HSE run on AcAlO₃ (actinium aluminum oxide) (Pm3̄m) finished: total magnetic moment per formula unit = 0.00 μB
HSE run on TlPb₂Ta₃O₁₀ (thallium lead tantalum oxide) (P4/mmm) finished: total magnetic moment per formula unit = 0.00 μB
r²SCANh run on B2 NiTi finished: total magnetic moment per formula unit = 1.99 μB
r²SCAN run on Nb₂MoSe (niobium molybdenum selenide) (P4mm) finished: total magnetic moment per formula unit = 0.00 μB
rev-vdW-DF2 run on GeMnSc₂Te₅ (P3m1) (remark: another spin order may be lower) finished: total magnetic moment per formula unit = 4.92 μB
r²SCAN run on AsGeLaO₆ (P312) finished: total magnetic moment per formula unit = 0.00 μB
r²SCAN+U run on PbNiF₄ (lead nickel fluoride) (C2/c) finished: total magnetic moment per formula unit = 0.00 μB
r²SCAN run on Sr₂Cr₃O₅ (strontium chromium oxide) (Cmmm) (remark: another spin order may be lower) finished: total magnetic moment per formula unit = 11.89 μB